Simulation summary

formula	space group	case	theory	largest eigenvalue of the κl tensor at 300 K (HSE06 + BTE) [W/m-K]	direction-averaged LTC in the isotopically pure limit at 300 K (phonon BTE at the HSE06 level) [W/m-K]	4-phonon scattering normalised by total scattering for heat-transporting modes at 300 K (phonon Boltzmann equation, HSE06 hybrid DFT) [%]	thermal-conductivity-weighted median phonon mean free path at 300 K from HSE06 BTE calculations [nm]	aa component of the lattice thermal conductivity tensor at 300 K (phonon Boltzmann equation, DFT-HSE06) [W/m-K]	lattice contribution to the thermal conductivity along b at 300 K (Boltzmann transport, HSE06 hybrid functional) [W/m-K]
trigonal ZnBe2V2O8	#147	temperature: 300	HSE06	6.49	6.10	11.3	18.9	6.49	6.49
monoclinic ScGaO3	#12	temperature: 300	HSE06	33.06	22.67	3.5	69.0	15.52	33.06
orthorhombic ordered Mg0.5Cd0.5Se	#31	temperature: 300	HSE06	7.11	6.43	15.0	140.1	7.11	5.19